{"formula": "Ni2AuAg", "sg": "Fm-3m", "xc": "MACE-MPA-0 (machine-learned potential)", "volume [Å³ per atom]": 14.5}
{"formula": "Pb2Cd3STe4", "sg": "R3m", "xc": "HSE06", "remark": "without LO-TO splitting", "highest zone-center phonon frequency [cm⁻¹]": 246}
{"formula": "CdMn7O12", "sg": "Im-3", "case": "(110) surface", "xc": "r2SCAN", "surface energy [J/m²]": 1.16}
{"formula": "Nb4MoNi", "sg": "P4/mmm", "xc": "PBEsol", "elastic constant C33 [GPa]": 275.6, "elastic constant C44 [GPa]": 50.55, "Poisson's ratio (Hill average)": 0.378, "longitudinal speed of sound in a polycrystal [km/s]": 5.513, "transverse speed of sound in a polycrystal [km/s]": 2.445, "elastic Debye temperature [K]": 326.1}
{"formula": "TlCuPO4", "sg": "C2/c", "case": "for T = 300 K", "xc": "r2SCAN", "median speed (heat carriers along the best direction) [km/s]": 1.3, "median lifetime (heat carriers along the best direction) [ps]": 1.1}
{"formula": "CsMg(NH)(NH2)", "sg": "Pnma", "xc": "r2SCAN", "energy above hull [meV/atom]": 0.0, "cohesive energy [eV/atom]": 3.28, "density [g/cm³]": 3.21}
{"formula": "Pb4Zr3TiO12", "sg": "Pm", "xc": "r2SCANh, of the electrons alone, at long wavelengths", "birefringence": 0.066, "refractive index": 2.307}
{"formula": "Sr2CoTeO6", "sg": "P21/c", "xc": "r2SCAN+U", "rms displacement at 298 K (Sr, a) [Å]": 0.083, "rms displacement at 298 K (Sr, b) [Å]": 0.087, "rms displacement at 298 K (Sr, c) [Å]": 0.084, "rms displacement at 298 K (Co, a) [Å]": 0.069, "rms displacement at 298 K (Co, b) [Å]": 0.070, "rms displacement at 298 K (Co, c) [Å]": 0.071}
{"formula": "K4HCl3", "sg": "Cmmm", "xc": "r2SCAN+rVV10", "electrons per atom (filled shells, K 3p)": 6.0, "band centre from the valence band top (filled shells, K 3p) [eV]": -12.80, "electrons per atom (filled shells, H 1s)": 1.6, "band centre from the valence band top (filled shells, H 1s) [eV]": -0.16, "electrons per atom (filled shells, Cl 3p)": 5.8, "band centre from the valence band top (filled shells, Cl 3p) [eV]": -2.47}
{"formula": "SrAl2GeO6", "sg": "C2/c", "xc": "r2SCAN", "elastic constant (C11) [GPa]": 59.7, "elastic constant (C12) [GPa]": 40.5, "elastic constant (C13) [GPa]": 60.0, "elastic constant (C22) [GPa]": 68.2, "elastic constant (C23) [GPa]": 39.5, "elastic constant (C33) [GPa]": 199}
{"formula": "MnIrGa", "sg": "P-62m", "xc": "r2SCAN", "volume [Å³ per atom]": 14.5}
{"formula": "Ni3Sn2Se2", "sg": "R-3m", "xc": "r2SCAN", "states at Fermi level with spin-orbit coupling [per eV per atom]": 0.53}
{"formula": "SrCaCrTiO6", "sg": "C2/c", "xc": "r2SCAN+U", "largest atomic moment [μB]": 1.68, "magnetisation [T]": 0.21, "lead of parallel spins over the best other order [meV per magnetic atom]": 5}
{"formula": "BaCaCdSb2", "sg": "Cmc21", "case": "for T = 300 K", "xc": "r2SCAN+rVV10", "lattice thermal conductivity [W/(m K)]": 1.7, "isotopically pure lattice thermal conductivity [W/(m K)]": 1.7, "lattice thermal conductivity in 100 nm grains [W/(m K)]": 1.2, "lattice thermal diffusivity [mm²/s]": 1.4, "isochoric heat capacity [MJ/(m³ K)]": 1.23, "heat capacity weighted anharmonic linewidth percent of frequency": 1.6}
{"formula": "PdPt7Bi2P2", "sg": "I4/mmm", "xc": "r2SCAN", "remark": "metallic, and in good metals electrons carry most of the heat", "bulk over shear modulus": 3.29, "longitudinal sound speed [km/s]": 3.87, "transverse sound speed [km/s]": 1.80, "mean sound speed [km/s]": 2.03, "Debye temperature [K]": 227, "minimum lattice thermal conductivity [W/(m K)]": 0.59}
{"formula": "Ba2PrRuO6", "sg": "C2/m", "xc": "r2SCAN", "Curie Weiss temperature without 4f moments [K]": -209}